First-principles data

According to r²SCAN, TbRhIn (P-62m) has a volume of the conventional unit cell of 190.2 Å³ and a number of atoms in the cell of 9.

According to GGA-PBEsol, Bi2Sb2P3Cl3 (Cm) has a volume of the conventional unit cell of 569.4 Å³, a number of atoms in the cell of 20 and a volume per atom of 28.47 Å³.

At the GGA-PBEsol level, VPd5 (Cmmm) shows a volume of the conventional unit cell of 170.4 Å³ and a number of formula units Z of 2.

At the r²SCAN level, La3BiO3 (C2/m) shows a volume of the conventional unit cell (Z = 4) of 630.3 Å³.

According to N12-SX, Ca2AuSb (I4/mmm) has a volume of the conventional unit cell (8 atoms) of 209.1 Å³ and a volume per atom of 26.13 Å³.

According to r²SCAN, YCuSe2 (Pnma) has a volume of the conventional unit cell (Z = 4) of 375.5 Å³ and a volume per atom of 23.47 Å³.

At the DFT-LDA level, SiSn (P-6m2) shows a volume of the conventional unit cell of 212.6 Å³, a number of atoms in the cell of 8 and a volume per atom of 26.58 Å³.

At the r2SCAN+rVV10 level, CoIn3 (P42/mnm) shows a volume of the conventional unit cell (Z = 4) of 322.7 Å³ and a volume per atom of 20.17 Å³.